First-principles data

formula & symmetry & system & method & remark & result \\
\hline
Mg3IrZn8 & R3m & - & r²SCAN & - & DOS at EF 0.22 per eV per atom \\
sodalite-type Cd4Al6O12Te & - & hole-type charge carriers & r2SCAN+SOC & The holes are so heavy that they may hop rather than move in bands, which the calculation assumes & highest power factor normalised by the relaxation time at 300 K 5.3 ×10¹⁰ W/(m K² s); highest power factor normalised by the relaxation time at 600 K 3.7 ×10¹⁰ W/(m K² s); highest power factor normalised by the relaxation time at 900 K 2.8 ×10¹⁰ W/(m K² s) \\